| compound | space group | functional | remark | result |
|---|---|---|---|---|
| Y3AlInN5 | Imm2 | r2SCAN | - | unit-cell volume 263.6 Å³; number of atoms in the cell 20 |
| SrMgSi | Pnma | r²SCAN+rVV10 | - | unit cell volume 301.4 Å³; number of formula units Z 4; volume per atom 25.12 Å³ |
| AgCuSn4 | P4/mmm | LDA | - | volume of the unit cell 136.4 Å³; number of atoms in the cell 6 |
| LaNi | Cmcm | PET-MAD-S 1.6 (machine-learned potential) | - | unit cell volume (Z = 4) 178.0 Å³; volume per atom 22.24 Å³ |
| antiperovskite Ba3SnO | Pm-3m | MS-B86bl | - | unit cell volume (5 atoms) 165.8 Å³ |
| calcite-type FeBO3 | - | r²SCAN+U | - | cell volume V (hexagonal axes) 270.3 Å³; number of atoms in the cell 30 |
| BaNi2As2 | C2/m | PBEsol | - | volume of the unit cell 193.0 Å³; number of atoms in the cell 10 |
| Mg8Al | I4/mmm | LDA | - | unit cell volume (Z = 2) 377.2 Å³ |
| YTiN2 | R-3m | AM05 | - | volume of the unit cell (hexagonal axes, 12 atoms) 137.4 Å³; volume per atom 11.45 Å³ |
| NbWO5 | I4mm | PBEsol | - | unit cell volume (Z = 2) 254.1 Å³ |
| Cd2Sn2S3Te | P4mm | PBEsol | - | conventional cell volume 189.5 Å³; number of formula units Z 1 |
| Cu3Al3SeS5 | P31m | SOGGA | - | cell volume 222.7 Å³; number of formula units Z 1; volume per atom 18.56 Å³ |
| SrCa2CdO4 | Cmmm | r2SCAN | - | unit cell volume (16 atoms) 229.9 Å³; volume per atom 14.37 Å³ |
| Mn | Im-3m | PET-OMat-S (machine-learned potential) | not the ground state | unit-cell volume (2 atoms) 22.61 Å³ |
| SbH4PO4F6 | C2/c | r²SCAN+rVV10 | - | cell volume 706.6 Å³; number of atoms in the cell 64 |
| BaAg2V2O7 | I4/mmm | PBE+U | - | volume of the conventional unit cell 315.1 Å³; number of atoms in the cell 24; volume per atom 13.13 Å³ |